BaS3(111) surface (space group P2_12_12, no. 18), S termination above BaS, from the bulk band edges by HSE06 => surface ionization energy 5.0 eV